CaAu5Si (calcium gold silicide) (P4/mmm) by r²SCAN => unit cell volume (Z = 1) 132.1 Å³
Ti5Ta (P-1) by OFR2 => unit-cell volume (Z = 1) 102.5 Å³
TiNbO4 (titanium niobium oxide) (Pmn21) by SevenNet-l3i5 (machine-learned potential) => unit cell volume 137.8 Å³, number of formula units Z 2, volume per atom 11.48 Å³
intermetallic Mn2FeCo5Ni12 (Pm) by PET-OMat-S (machine-learned potential) => unit cell volume (20 atoms) 221.9 Å³, volume per atom 11.09 Å³
Hg3S2Se (R3m) by PBEsol => cell volume V (hexagonal axes, 18 atoms) 476.9 Å³
GaAl2N3 (gallium aluminum nitride) (P3m1) by PBEsol => unit cell volume 64.66 Å³, number of formula units Z 1, volume per atom 10.78 Å³
YInSnTe3 (P3m1) by r²SCAN+rVV10 => unit-cell volume 198.1 Å³, number of atoms in the cell 6
ZnMo2O4 (Fd-3m) by r²SCAN+U => conventional cell volume 673.1 Å³, number of atoms in the cell 56
Ru2Ge3 (ruthenium germanide) (R-3c) by r²SCAN => unit-cell volume (hexagonal axes) 509.6 Å³, number of atoms in the cell 30
intermetallic La5Ru3 (P-1) by r²SCAN => unit cell volume (Z = 2) 430.7 Å³
ScNb(PO4)2(SO4) (Cc) by r²SCAN => conventional cell volume (68 atoms) 992.8 Å³, volume per atom 14.60 Å³
TlScSe2 (thallium scandium selenide) (R-3m) by r²SCAN+rVV10 => unit cell volume (hexagonal axes, Z = 3) 307.7 Å³